At the DFT (r2SCAN) level, In2Ba [Imma] shows a real dielectric function ε1(633 nm) of 2.9 and an ε″(633 nm) of 31.
According to DFT (r2SCAN), In4AgRh5 [P4/mmm] has a real dielectric function ε1(633 nm) of -2.2 and an ε″(633 nm) of 17.